First-principles data

compound, space group, case, functional, result
Cd4ZnSeTe4, Imm2, -, DFT-PBEsol, lowest optical phonon frequency at Γ (imaginary shown as negative) 29.00 1/cm
spinel Cr2ZnSe4, -, -, AM05, atomic volume 20 Å^3/atom
ZrLaS3, Cmcm, -, DFT-r2SCAN, mean La Bader volume 20.4 Å³; mean Zr Bader volume 13.3 Å³; mean S Bader volume 25.8 Å³
Ba3InBi3, P63/m, -, r2SCAN shifted to the HSE06 gap+SOC, calculated absorption onset relative to the band gap 0.31 eV; photon energy hν at the 10 per micron onset of direct absorption 1.34 eV; α at 589 nm (direct transitions only) 33 per μm; η_max of an ideal 0.5 μm thick solar cell (direct transitions only) 21.0 %
InScY2S6, R3, -, DFT-HSE06, calculated electronic band gap 2.6 eV
GaCoMn, P-3m1, without spin polarization, DFT-r2SCAN, enthalpy of formation 0.2 eV atom⁻¹
TiMo2Mn, F-43m, -, DFT-PBEsol, density of electronic states g(E) within roughly 0.2 eV on either side of the Fermi level 0.712 states/eV per atom; mean carrier speed at the Fermi energy 4.107 10⁵ m/s; Hill shear modulus 99.53 GPa; Young's modulus E in the Hill approximation 262.1 GPa; C11 424.2 GPa; C12 145.3 GPa
(CH3Cl)2(Cl2), C2/m, -, rev-vdW-DF2, net magnetic moment μ 0.0 μB per atom